Calculated properties

When ordered Zr0.5Ti0.5O2 (P2_1/m, monoclinic) is calculated with SevenNet-l3i5 (machine-learned potential), the volume of the unit cell is 144.4 Å³ and the number of atoms in the cell is 12.
When ordered Sn0.25Si0.75 (P2_1/m, monoclinic) is calculated with DFT-LDA, the volume of the unit cell (8 atoms) is 178.4 Å³.
We ran r2SCAN+D4 on InAl3Sb2As2 (Cm, monoclinic) and found that its volume of the unit cell is 433.2 Å³, its number of formula units Z is 2 and its volume per atom is 27.07 Å³.
We ran r2SCAN meta-GGA on AgSCN (R3m, rhombohedral) and found that its volume of the unit cell (hexagonal axes, 12 atoms) is 272.5 Å³.